DFT results

compound & space group & method & remark & total spin moment [μB/formula unit] \\
\hline
lithium hexafluorozirconate & #136 & r2SCAN & - & 0.00 \\
Cr3Si & Fm-3m & PBE & doubtful; another spin order may be lower & 1.83 \\
TiVF6 & I4/mmm & rSCAN & - & 0.00 \\
α-PbO2-type tin dioxide & #60 & r2SCAN & - & 0.00 \\
Hg3Sb2F12 & #5 & r2SCAN+D4 & - & 0.00 \\
Pd2HfGa & Fm-3m & r2SCAN+D4 & - & 0.00 \\
MnFe2TiO6 & #33 & r2SCAN+U & - & 0.00 \\
PdP2O6 & #53 & r2SCAN & - & 0.00 \\
BaPbAlNbO6 & #216 & r2SCAN & - & 0.00 \\
MoMn2AlB4 & #47 & LDA & another spin order may be lower & 1.78 \\
Cs4CuHgO4 & #15 & r2SCAN+rVV10 & the magnetic order is undecided & 1.0 \\
VSn3O8 & #71 & HSE06 & another spin order may be lower & 1.00 \\